Simulation summary

Task: estimate the r²SCAN result for Sc2MnPd5 (Pbam).
Answer: partial DOS of Sc 3d states at E_F per eV and Sc atom 0.35, partial DOS of Mn 3d states at E_F per eV and Mn atom 0.64 and partial DOS of Pd 4d states at E_F per eV and Pd atom 0.12

Task: estimate the r²SCAN result for La3Pd7B2 (R-3m, #166).
Answer: partial DOS of La 5d states at E_F per eV and La atom 0.88, partial DOS of La 4f states at E_F per eV and La atom 0.11, partial DOS of Pd 4d states at E_F per eV and Pd atom 0.28 and partial DOS of B 2p states at E_F per eV and B atom 0.41

Task: estimate the r²SCAN result for Au3Zn5 (C2/m, #12).
Answer: partial DOS of Au 5d states at E_F per eV and Au atom 0.030 and partial DOS of Zn 3d states at E_F per eV and Zn atom 0.003

Q: What does r²SCAN give for CaFeNiP2 (I-4m2, #119)?
A: The partial DOS of Ca 3d states at E_F per eV and Ca atom is 0.23, the partial DOS of Fe 3d states at E_F per eV and Fe atom is 0.65, the partial DOS of Ni 3d states at E_F per eV and Ni atom is 0.33 and the partial DOS of P 3p states at E_F per eV and P atom is 0.18.

Task: estimate the r²SCAN+rVV10 result for MnTa2Se2S4 (Cc, #9).
Answer: partial DOS of Mn 3d states at E_F per eV and Mn atom 0.42, partial DOS of Ta 5d states at E_F per eV and Ta atom 1.39, partial DOS of Se 4p states at E_F per eV and Se atom 0.27 and partial DOS of S 3p states at E_F per eV and S atom 0.17

Task: estimate the r²SCAN result for Y3Al2Si4 (C2/m, #12).
Answer: partial DOS of Y 4d states at E_F per eV and Y atom 0.42, partial DOS of Al 3p states at E_F per eV and Al atom 0.22 and partial DOS of Si 3p states at E_F per eV and Si atom 0.20

Q: What does r²SCAN give for MnZn5 (Cmmm)?
A: The partial DOS of Mn 3d states at E_F per eV and Mn atom is 0.66 and the partial DOS of Zn 3d states at E_F per eV and Zn atom is 0.008.

Task: estimate the r²SCAN result for CaHf4Ir5 (P4/mmm, #123).
Answer: partial DOS of Ca 3d states at E_F per eV and Ca atom 0.20, partial DOS of Hf 5d states at E_F per eV and Hf atom 0.45 and partial DOS of Ir 5d states at E_F per eV and Ir atom 0.57